Simulation summary

PbSnTe₂ (space group Pmma, orthorhombic) by DFT (PBEsol) -> unit cell volume 261.0 Å³, number of formula units Z 2, volume per atom 32.63 Å³
Mg2TiAl (space group F222) by HSE06 hybrid DFT -> unit cell volume (Z = 4) 309.1 Å³, volume per atom 19.32 Å³
Ta₅N₃ (space group Cm, monoclinic) by r2SCAN meta-GGA -> unit cell volume 2078 Å³, number of formula units Z 20, volume per atom 12.99 Å³
InBr3 (space group Fddd) by r2SCAN meta-GGA -> unit cell volume (64 atoms) 2086 Å³
Ga₂AlP₃ (space group I4̄m2, tetragonal) by DFT (PBEsol) -> unit cell volume 242.6 Å³, number of atoms in the cell 12
Ti₃Rh₄In (space group C2/m, monoclinic) by DFT (PBEsol) -> unit cell volume 241.6 Å³, number of atoms in the cell 16
GeSi5 (space group C2/m) by DFT (PBEsol) -> unit cell volume (24 atoms) 490.5 Å³
SrAg₄Ge₃ (space group P4/mmm, tetragonal) by HSE12s+SOC -> unit cell volume (Z = 1) 168.3 Å³, volume per atom 21.04 Å³